{"formula": "trigonal Ge3Si", "sg": "P3m1, no. 156", "xc": "GFN1-xTB (tight binding)", "volume of the conventional unit cell (8 atoms) [Å³]": 189.8}
{"formula": "trigonal Cd5ZnS2Te4", "sg": "P3m1, no. 156", "xc": "PET-OMAD-S (machine-learned potential)", "unit cell volume (Z = 1) [Å³]": 357.7}
{"formula": "BaLaCuS3", "sg": "P21/m", "xc": "HSE06", "cell volume (12 atoms) [Å³]": 315.4}
{"formula": "tetragonal K2Na3I5", "sg": "I4/mmm, no. 139", "xc": "PBEsol", "volume of the unit cell (20 atoms) [Å³]": 743.3}
{"formula": "MnTiO4", "sg": "I41/a", "xc": "r2SCAN", "volume of the unit cell [Å³]": 470.4, "number of atoms in the cell": 48}
{"formula": "tetragonal PdIn2", "sg": "I4/mcm, no. 140", "xc": "vdW-DF3-opt2", "cell volume V (12 atoms) [Å³]": 246.8}
{"formula": "tetragonal V2Au3", "sg": "I4/mmm, no. 139", "xc": "r2SCAN", "cell volume V [Å³]": 157.4, "number of atoms in the cell": 10, "volume per atom [Å³]": 15.74}
{"formula": "hexagonal Ti6CuGa2", "sg": "P-62m, no. 189", "xc": "PET-MAD-S 1.6 (machine-learned potential)", "cell volume V [Å³]": 145.1, "number of formula units Z": 1}